DFT results

BaSrPt8B2 (No. 191) by DFT (r2SCAN) -> E above hull 59 meV atom⁻¹, cohesive energy per atom 5.78 eV per atom, density of states at the Fermi level 0.43 per eV per atom, bare Sommerfeld coefficient 12.1 mJ/(mol K²), calculated density 14.64 g/cm3, formation energy per atom including spin-orbit coupling -0.609 eV per atom
Sm2Zn(SO4)2(TeO3)2 (No. 2) by DFT (r2SCAN) -> phonon entropy Sph(50 K) 40 J/(mol K), phonon entropy Sph(100 K) 130 J/(mol K), phonon entropy Sph(200 K) 300 J/(mol K), phonon entropy Sph(298 K) 435 J/(mol K), phonon entropy Sph(600 K) 731 J/(mol K), phonon entropy Sph(1000 K) 979 J/(mol K)
rock-salt TmBi by r²SCAN+rVV10 (remark: 4f levels left out) -> E above hull 0.0 meV atom⁻¹, density of states at the Fermi level 0.11 per eV per atom, bare Sommerfeld coefficient 0.54 mJ/(mol K²), calculated density 10.56 g/cm3, formation energy per atom including spin-orbit coupling -1.024 eV per atom
RhO(PO4) (No. 15) by DFT (r2SCAN) -> E above hull 91 meV atom⁻¹, cohesive energy per atom 4.71 eV per atom, density of states at the Fermi level 0.28 per eV per atom, bare Sommerfeld coefficient 4.69 mJ/(mol K²), calculated density 4.31 g/cm3
NiIn2Se4 (No. 1) by r²SCAN+rVV10 -> phonon entropy Sph(50 K) 44.8 J/(mol K), phonon entropy Sph(100 K) 110.6 J/(mol K), phonon entropy Sph(200 K) 209.3 J/(mol K), phonon entropy Sph(298 K) 274.4 J/(mol K), phonon entropy Sph(600 K) 392.7 J/(mol K), phonon entropy Sph(1000 K) 481.6 J/(mol K)
a-SiB (2.318 g/cm3) by r²SCAN+rVV10 (remark: a learned potential made the glass) -> vibrational contribution to the entropy at 300 K 1.76 k_B per atom, E_ZPE 84.6 meV atom⁻¹
Zr2Te3 (R-3c) by r²SCAN+rVV10 -> E above hull 72 meV atom⁻¹, cohesive energy per atom 4.90 eV per atom, density of states at the Fermi level 0.56 per eV per atom, bare Sommerfeld coefficient 6.65 mJ/(mol K²), calculated density 6.38 g/cm3, formation energy per atom including spin-orbit coupling -0.999 eV per atom
Ti2Ni9Ir (No. 12) by DFT (r2SCAN) -> E above hull 54 meV atom⁻¹, cohesive energy per atom 5.16 eV per atom, density of states at the Fermi level 0.86 per eV per atom, bare Sommerfeld coefficient 24.4 mJ/(mol K²), calculated density 9.86 g/cm3, formation energy per atom including spin-orbit coupling -0.297 eV per atom
Sr2Zn3NiSi4N2 (No. 21) by PBEsol+DMFT -> Sommerfeld constant 6.00 mJ/(mol K²)
LiBiF6 (No. 148) by DFT (r2SCAN) -> heat capacity Cv at 50 K 40.0 J/(mol K), heat capacity Cv at 100 K 88.0 J/(mol K), heat capacity Cv at 200 K 142.4 J/(mol K), heat capacity Cv at 298 K 167.2 J/(mol K), heat capacity Cv at 600 K 189.6 J/(mol K), heat capacity Cv at 1000 K 196.0 J/(mol K)
CrAl12, (001) film, about 8 Å thick by PBEsol+DMFT -> Sommerfeld constant 23.65 mJ/(mol K²)
double perovskite Ca2ScTaO6 by DFT (r2SCAN) -> heat capacity Cv at 50 K 24 J/(mol K), heat capacity Cv at 100 K 79 J/(mol K), heat capacity Cv at 200 K 158 J/(mol K), heat capacity Cv at 298 K 196 J/(mol K), heat capacity Cv at 600 K 233 J/(mol K), heat capacity Cv at 1000 K 243 J/(mol K)
CaCu4As2 (No. 136) by DFT (r2SCAN) -> E above hull 0.0 meV atom⁻¹, cohesive energy per atom 3.77 eV per atom, density of states at the Fermi level 0.19 per eV per atom, bare Sommerfeld coefficient 3.15 mJ/(mol K²), calculated density 6.82 g/cm3
BaY3Ru (No. 51) by PBEsol+DMFT -> Sommerfeld constant 9.785 mJ/(mol K²)
Sc2Mg3 (No. 123) by DFT (r2SCAN) -> E above hull 1 meV atom⁻¹, cohesive energy per atom 2.67 eV per atom, density of states at the Fermi level 0.63 per eV per atom, bare Sommerfeld coefficient 7.40 mJ/(mol K²), calculated density 2.34 g/cm3
Ta2V3 (Fmmm) by PBEsol+DMFT -> Sommerfeld constant 20.415 mJ/(mol K²)
MgHf3N4 (No. 221) by first-order quasi-harmonic phonons in HSE06 (with r²SCAN's k-mesh correction) -> average linear thermal expansion coefficient at 300 K (HSE06) 6.4 ppm/°C, average linear CTE (300–1000 K, HSE06) 7.6 ppm/°C, HSE06-calculated mean Grüneisen constant at 300 K 1.73, (∂P/∂T)_V at 300 K (HSE06) 4.92 MPa/K, HSE06-calculated bulk modulus in the Reuss approximation at T = 300 K 253.2 GPa, Cp(300 K) from HSE06 156.8 J/(mol K)
Ag2SeO4 (No. 70) by DFT (r2SCAN) -> heat capacity Cv at 50 K 56.7 J/(mol K), heat capacity Cv at 100 K 88.9 J/(mol K), heat capacity Cv at 200 K 121.8 J/(mol K), heat capacity Cv at 298 K 140.0 J/(mol K), heat capacity Cv at 600 K 162.4 J/(mol K), heat capacity Cv at 1000 K 170.1 J/(mol K)
Rb2CaV3F12 (No. 166) by r²SCAN+U -> E above hull 26 meV atom⁻¹, density of states at the Fermi level 0.19 per eV per atom, bare Sommerfeld coefficient 8.3 mJ/(mol K²), calculated density 3.37 g/cm3
NiSbTe (No. 198) by PBEsol+DMFT -> Sommerfeld constant 4.203 mJ/(mol K²)
BaGdO3 (No. 74) by DFT (r2SCAN) -> E above hull 121 meV atom⁻¹, cohesive energy per atom 5.86 eV per atom, density of states at the Fermi level 0.29 per eV per atom, bare Sommerfeld coefficient 3.35 mJ/(mol K²), calculated density 6.80 g/cm3
SmCdGa (No. 189) by DFT (r2SCAN) -> E above hull 0.0 meV atom⁻¹, density of states at the Fermi level 0.13 per eV per atom, bare Sommerfeld coefficient 0.87 mJ/(mol K²), calculated density 8.04 g/cm3
TiNbP2 (No. 164) by PBEsol+DMFT -> Sommerfeld constant 9.408 mJ/(mol K²)
tetragonal Sr3Ru2O7, +5.4% shear strain between [110] and [001] by PBEsol+DMFT -> Sommerfeld constant 60.71 mJ/(mol K²); vs lab value: unstrained Sr3Ru2O7 (Ccce): Sommerfeld coefficient 220 mJ/(mol K²) (specific heat)
ScHfCoSi2 (No. 12) by DFT (r2SCAN) -> E above hull 3 meV atom⁻¹, cohesive energy per atom 5.72 eV per atom, density of states at the Fermi level 0.41 per eV per atom, bare Sommerfeld coefficient 4.80 mJ/(mol K²), calculated density 7.21 g/cm3, formation energy per atom including spin-orbit coupling -0.829 eV per atom
ScAlCO (No. 186) by DFT (r2SCAN) -> heat capacity Cv at 50 K 3.2 J/(mol K), heat capacity Cv at 100 K 19.2 J/(mol K), heat capacity Cv at 200 K 51.6 J/(mol K), heat capacity Cv at 298 K 70.4 J/(mol K), heat capacity Cv at 600 K 90.4 J/(mol K), heat capacity Cv at 1000 K 96.4 J/(mol K)
MoRh2Co (No. 38) by PBEsol+DMFT -> Sommerfeld constant 15.396 mJ/(mol K²)
Ti4VSi3 (No. 140) by DFT (r2SCAN) -> E above hull 20 meV atom⁻¹, cohesive energy per atom 5.46 eV per atom, density of states at the Fermi level 0.66 per eV per atom, bare Sommerfeld coefficient 12.48 mJ/(mol K²), calculated density 4.63 g/cm3
Ba5InAl5 (No. 187) by DFT (r2SCAN) -> E above hull 0.0 meV atom⁻¹, cohesive energy per atom 3.13 eV per atom, density of states at the Fermi level 0.53 per eV per atom, bare Sommerfeld coefficient 13.8 mJ/(mol K²), calculated density 4.28 g/cm3
a-Si-Ba-O-N (cation ratio Si:Ba = 90:10, N/(N+O) = 0.55) by r²SCAN+rVV10 (remark: a learned potential made the glass) -> vibrational contribution to the entropy at 300 K 1.56 k_B per atom, E_ZPE 104 meV atom⁻¹
a-Ag–Te–Se (5 at.% Ag, 25 at.% Te and 70 at.% Se) by r²SCAN+rVV10 (remark: a learned potential made the glass) -> vibrational contribution to the entropy at 300 K 5.64 k_B per atom, E_ZPE 21.1 meV atom⁻¹
ZrV2N (Cmmm) by PBEsol+DMFT -> Sommerfeld constant 12.748 mJ/(mol K²)